First-principles data

monoclinic Ce<sub>3</sub>ZrO<sub>8</sub> in C2/m, monoclinic (P = 20 GPa) was studied in SevenNet-l3i5 (machine-learned potential), where its lowest optical phonon at the zone centre (negative if imaginary) equals 114.3 cm⁻¹.

Within PET-MAD-S 1.6 (machine-learned potential), tetragonal MgZnGa in I-4m2, tetragonal is found to have a lowest optical phonon at the zone centre (negative if imaginary) of -32.09 cm⁻¹.

tetragonal ScGaAl<sub>2</sub>N<sub>4</sub> in P-42m, tetragonal (under biaxial strain of +2.4% in the (001) plane) was studied in MACE-MPA-0 (machine-learned potential), where its lowest optical phonon at the zone centre (negative if imaginary) equals 186.6 cm⁻¹.

trigonal TiNbC<sub>2</sub> in P-3m1, trigonal was studied in DFT-PBEsol, where its lowest optical phonon at the zone centre (negative if imaginary) equals 100.6 cm⁻¹, its resistivity from phonons at 300 K (in the basal plane) equals 42.31 μΩ cm, its resistivity from phonons at 300 K (along c) equals 50.35 μΩ cm, its electron-phonon coupling constant λ equals 0.882 and its electrons' mean free path at 300 K equals 3.093 nm.

Within EAM (force field), B2 CoAl in Pm-3m (+1.5% uniaxial strain along [110]) is found to have a lowest optical phonon at the zone centre (negative if imaginary) of 351.7 cm⁻¹.

Within PET-OMAD-S (machine-learned potential), cubic LuTl<sub>3</sub> in Pm-3m, cubic is found to have a lowest optical phonon at the zone centre (negative if imaginary) of 54.88 cm⁻¹.

monoclinic LaCu<sub>2</sub>InO<sub>4</sub> in C2/m, monoclinic (under biaxial strain of -1% in the (001) plane) was studied in DFT-PBE, where its lowest optical phonon at the zone centre (negative if imaginary) equals 70.26 cm⁻¹.

cubic Ti<sub>3</sub>AlGe in Pm-3m, cubic was studied in DFT-PBEsol, where its lowest optical phonon at the zone centre (negative if imaginary) equals -121.9 cm⁻¹.

tetragonal RhCuAl<sub>2</sub> in P4/mmm, tetragonal was studied in DFT-PBE, where its lowest optical phonon at the zone centre (negative if imaginary) equals 124.9 cm⁻¹.

cubic LaPt<sub>2</sub> in Fd-3m, cubic (lattice parameters set to YPt<sub>2</sub> values) was studied in DFT-PBEsol, where its lowest optical phonon at the zone centre (negative if imaginary) equals 64.72 cm⁻¹, its electron-phonon coupling constant λ equals 0.229 and its electrons' mean free path at 300 K equals 9.316 nm.

Within DFT-PBEsol, cubic BAs in F-43m (+1.2% biaxial strain in the (111) plane) is found to have a lowest optical phonon at the zone centre (negative if imaginary) of 675.4 cm⁻¹, a mean lattice thermal conductivity at 300 K of 1157 W/(m K), a lattice thermal conductivity across the c axis at 300 K of 1146 W/(m K), a lattice thermal conductivity along the c axis at 300 K of 1178 W/(m K) and a mean lattice thermal conductivity at 300 K with a single isotope of each element of 1326 W/(m K). In experiments on BAs (zincblende, F-43m), the thermal conductivity is 1000 W/(m K) (single crystal, grown by CVT with NH4I). In experiments on unstrained BAs (cubic, F-43m), the thermal conductivity is 1300 W/(m K). In experiments on unstrained BAs (zincblende, F-43m), the thermal conductivity is 1300 W/(m K) (single crystal, 298 K).

Within DFT-PBEsol, tetragonal aluminum arsenate in I-4, tetragonal (ε = -3% along [001], all other strain components zero) is found to have a lowest optical phonon at the zone centre (negative if imaginary) of 143.1 cm⁻¹, a mean electronic relative permittivity of 2.484, a long-wavelength refractive index (mean over directions) of 1.576 and a birefringence (extraordinary less ordinary index) of 0.003. Experiment gives unstrained AlAsO4 (trigonal, P3121) a refractive index of 1.596 (at 589.6 nm).

Al4P3N in R3m was studied in PET-MAD-S 1.6 (machine-learned potential), where its lowest optical phonon at the zone centre (negative if imaginary) equals 94.49 cm⁻¹.

tetragonal Tl<sub>2</sub>CdCl<sub>4</sub> in I4/mmm, tetragonal was studied in DFT-PBEsol, where its lowest optical phonon at the zone centre (negative if imaginary) equals -34.36 cm⁻¹, its mean electronic relative permittivity equals 4.090 and its long-wavelength refractive index (mean over directions) equals 2.022.

Within DFT-PBEsol, hexagonal WVC<sub>2</sub> in P-6m2, hexagonal is found to have a lowest optical phonon at the zone centre (negative if imaginary) of 250.3 cm⁻¹, a resistivity from phonons at 300 K (in the basal plane) of 22.42 μΩ cm, a resistivity from phonons at 300 K (along c) of 6.642 μΩ cm, an electron-phonon coupling constant λ of 0.449 and an electrons' mean free path at 300 K of 7.511 nm.

rutile zinc fluoride in P4<sub>2</sub>/mnm, tetragonal (P = 9 GPa) was studied in DFT-PBEsol, where its lowest optical phonon at the zone centre (negative if imaginary) equals -71.85 cm⁻¹.

orthorhombic HfSnO<sub>4</sub> in Cmmm, orthorhombic ((001) in-plane biaxial strain of +3%, no out-of-plane cell relaxation) was studied in DFT-PBE, where its lowest optical phonon at the zone centre (negative if imaginary) equals 114.3 cm⁻¹ and its mean electronic relative permittivity equals 4.675.

Within DFT-PBEsol, rhombohedral InAlN<sub>2</sub> in R3m, rhombohedral (under biaxial strain of +0.8% in the (0001) plane) is found to have a lowest optical phonon at the zone centre (negative if imaginary) of 140.9 cm⁻¹, a mean lattice thermal conductivity at 300 K of 72.86 W/(m K), a lattice thermal conductivity across the c axis at 300 K of 78.93 W/(m K), a lattice thermal conductivity along the c axis at 300 K of 60.71 W/(m K) and a mean lattice thermal conductivity at 300 K with a single isotope of each element of 73.63 W/(m K).

Within EAM (force field), WCoNi2 in F-43m is found to have a lowest optical phonon at the zone centre (negative if imaginary) of 186.5 cm⁻¹.

rhombohedral ScAlN<sub>2</sub> in R-3m, rhombohedral was studied in DFT-PBEsol, where its lowest optical phonon at the zone centre (negative if imaginary) equals 217.2 cm⁻¹, its mean electronic relative permittivity equals 8.047, its long-wavelength refractive index (mean over directions) equals 2.837 and its birefringence (extraordinary less ordinary index) equals -0.026.

Within DFT-PBEsol, tetragonal GaAl<sub>3</sub>N<sub>4</sub> in P-4m2, tetragonal (uniaxial strain ε = +3% along [001]) is found to have a lowest optical phonon at the zone centre (negative if imaginary) of 177.6 cm⁻¹.

trigonal W<sub>2</sub>Nb in P-3m1, trigonal was studied in DFT-PBEsol, where its lowest optical phonon at the zone centre (negative if imaginary) equals 156.4 cm⁻¹, its resistivity from phonons at 300 K (in the basal plane) equals 3.591 μΩ cm, its resistivity from phonons at 300 K (along c) equals 3.732 μΩ cm, its electron-phonon coupling constant λ equals 0.204 and its electrons' mean free path at 300 K equals 23.22 nm.

LaIrP in I41md (-2.25% biaxial strain in the (110) plane, other dimensions held) was studied in DFT-PBEsol, where its lowest optical phonon at the zone centre (negative if imaginary) equals 85.36 cm⁻¹.

Ta2VN3 in P-6m2 was studied in PET-OMat-S (machine-learned potential), where its lowest optical phonon at the zone centre (negative if imaginary) equals 116.8 cm⁻¹.

Within PET-OMat-S (machine-learned potential), cubic HfZrCuAl in F-43m, cubic is found to have a lowest optical phonon at the zone centre (negative if imaginary) of 109.0 cm⁻¹.

tetragonal SnZn<sub>4</sub>S<sub>5</sub> in I-4m2, tetragonal was studied in PET-MAD-S 1.6 (machine-learned potential), where its lowest optical phonon at the zone centre (negative if imaginary) equals -52.59 cm⁻¹.

B2 MgY in Pm-3m (+2.4% uniaxial strain along [110], other dimensions held) was studied in DFT (r2SCAN), where its lowest optical phonon at the zone centre (negative if imaginary) equals 213.3 cm⁻¹, its electron-phonon coupling constant λ equals 0.392 and its electrons' mean free path at 300 K equals 4.164 nm.

cuprite (cuprous oxide) (ε = +1.5% along [001], all other strain components zero) was studied in PET-OMat-S (machine-learned potential), where its lowest optical phonon at the zone centre (negative if imaginary) equals 44.02 cm⁻¹.

cubic NiAgIn<sub>2</sub> in Fm-3m, cubic was studied in PET-OMat-S (machine-learned potential), where its lowest optical phonon at the zone centre (negative if imaginary) equals 78.80 cm⁻¹.

Within SevenNet-0 (machine-learned potential), tetragonal lithium zinc antimonide in P4/nmm, tetragonal is found to have a lowest optical phonon at the zone centre (negative if imaginary) of 38.74 cm⁻¹.

Within DFT-PBEsol, YGaN2 in I-42d is found to have a lowest optical phonon at the zone centre (negative if imaginary) of 165.2 cm⁻¹, a mean electronic relative permittivity of 7.372, a long-wavelength refractive index (mean over directions) of 2.715 and a birefringence (extraordinary less ordinary index) of -0.220.

Within MACE-MPA-0 (machine-learned potential), hexagonal LuPdGe in P6<sub>3</sub>mc, hexagonal is found to have a lowest optical phonon at the zone centre (negative if imaginary) of 83.67 cm⁻¹.